Within WC, ZrFe3B2 (P6/mmm) (remark: other calculations of this phase find no net moment) is found to have a net magnetic moment of 2.41 μB per formula unit.
Within GGA-PBEsol, TiCo3Al2 (P-3m1) is found to have a magnetic moment of 0.92 μB per formula unit.
Within r²SCAN, Tb5Ni2Te2 (Cmcm) (remark: 4f moments left out; the magnetic order is undecided) is found to have a total magnetic moment per formula unit of 0.49 μB.
Within r²SCAN, In8PbSb (P4/m) is found to have a net magnetic moment of 0.00 μB/formula unit.
Ag3NbSe2S2 (F-43m) was studied in HSE, where its magnetic moment per formula unit equals 0.00 μB.
Within HSE, CaSnSe2 (P4/mmm) is found to have a magnetic moment of 0.00 μB per formula unit.
VCo3Be2 (P-3m1) was studied in GGA-PBEsol, where its total magnetic moment per formula unit equals 0.00 μB.
Mn2Pd3Ag6 (C2/m) was studied in WC (remark: another spin order may be lower), where its magnetic moment per formula unit equals 8.67 μB.
Within GGA-PBEsol, LaCr2AlO6 (R3) (remark: not the ground state) is found to have a total magnetic moment of 6.0 μB per formula unit.
Ti2Mo2AgCu5 (P4mm) was studied in r²SCAN+rVV10 (remark: another spin order may be lower), where its net magnetic moment equals 0.67 μB/formula unit.
Zr2Ga (I4/mcm) was studied in revPBE, where its total magnetic moment equals 0.00 μB/formula unit.
Within r²SCAN, V6Cr3Mn (P21/m) is found to have a total magnetic moment per formula unit of 0.00 μ_B.